potassium tungstate in C2/m, mobile holes (h⁺) | HSE06+SOC | thermoelectric power (TEP) at 600 K with doping of 1e+18 per cubic centimetre 734 μV/K | thermoelectric power (TEP) at 600 K with doping of 1e+19 per cubic centimetre 536 μV/K | thermoelectric power (TEP) at 600 K with doping of 1e+20 per cubic centimetre 339 μV/K | thermoelectric power (TEP) at 600 K with doping of 1e+21 per cubic centimetre 154 μV/K
Pnma NdRhO3(001) on Amm2 BaTiO3(010) | r²SCAN+rVV10 with HSE06 band edges (remark: 4f levels left out) | hole barrier from NdRhO3 into BaTiO3 1.58 eV | electron barrier from BaTiO3 into NdRhO3 0.324 eV
C2InKO6 in R-3 | r²SCAN shifted to the HSE06 gap | real part of the refractive index at 589 nm with the electric field perpendicular to c 1.69 | refractive index n in the crystallographic c direction at λ = 589 nm 1.51
AuGa4La in P21/m | DFT (r2SCAN) | elastic stiffness constant C44 21.0 GPa | elastic stiffness constant C55 21.6 GPa | elastic stiffness constant C66 46.7 GPa | elastic stiffness constant C15 0.4 GPa | elastic stiffness constant C25 0.0 GPa | elastic stiffness constant C35 0.0 GPa